With DFT-LDA, we obtain for hexagonal KAu [#187] a unit-cell volume (2 atoms) of 63.32 Å³.
With r2SCAN meta-GGA, we obtain for hexagonal Ni2TaSi [#186] a unit-cell volume of 988.0 Å³, a number of atoms in the cell of 80 and a volume per atom of 12.35 Å³.
Calculations on monoclinic SiO2 [#5] with DFT (PBEsol) yield a unit-cell volume of 368.9 Å³, a number of formula units Z of 8 and a volume per atom of 15.37 Å³.
With r2SCAN meta-GGA, we obtain for cubic Sn4C3Ge [#215] a unit-cell volume of 151.1 Å³ and a number of formula units Z of 1.
With r2SCAN meta-GGA, we obtain for trigonal Ti7W6O30 [#143] a unit-cell volume (Z = 1) of 529.8 Å³ and a volume per atom of 12.32 Å³.
Calculations on LaPTe [Cmmm] with HSE06 hybrid DFT yield a unit-cell volume (Z = 8) of 668.4 Å³.
Calculations on CsCdScSe3 [Cmcm] with r2SCAN meta-GGA yield a unit-cell volume of 721.2 Å³, a number of formula units Z of 4 and a volume per atom of 30.05 Å³.
With vdW-DF3-opt2, we obtain for YTe2Se [Cmcm] a unit-cell volume (16 atoms) of 442.6 Å³.
With DFT (PBE), we obtain for tetragonal GeSb2Se2Te2 [#119] a unit-cell volume (14 atoms) of 420.0 Å³.
Calculations on rhombohedral Mg3MnTa3N8 [#166] with r2SCAN meta-GGA yield a unit-cell volume (hexagonal axes, Z = 3) of 482.9 Å³.
Calculations on 2H-WSSe with rev-vdW-DF2 yield a unit-cell volume (Z = 2) of 115.3 Å³.
With r²SCAN+rVV10, we obtain for TiCu3P2 [P-3m1] a unit-cell volume (6 atoms) of 78.36 Å³.